First-principles data

compound  space group  system  theory  result
SnP2Se3S3  R3, rhombohedral  at 300 K  r²SCAN+rVV10  phonon frequency at which cumulative κ_lat reaches 50% of the total 32 cm^-1; phonon frequency at which cumulative κ_lat reaches 90% of the total 61 cm^-1
KHI2  I4/mcm, tetragonal  +3% biaxial strain in the (001) plane, other dimensions held  vdW-DF3-opt1  lowest zone-center optical phonon frequency (negative if imaginary) 30.38 cm^-1
TiVInC  P-3m1, trigonal  -  r²SCAN  V_zz(Ti) 3.32 ×10²¹ V/m²; electric field gradient asymmetry η at the titanium nucleus 0.00; magnitude of C_Q(Ti) 19.8 MHz; highest NQR transition frequency for Ti 4.25 MHz; V_zz(V) 0.76 ×10²¹ V/m²; electric field gradient asymmetry η at the vanadium nucleus 0.00
1T'-MoTe2(001) with a PtTe(0001) overlayer  -  -  r²SCAN+rVV10  work of separation W_sep 0.37 J m⁻²; shortest distance across the interface 3.66 angstrom; work function difference (PtTe minus MoTe2) -0.04 eV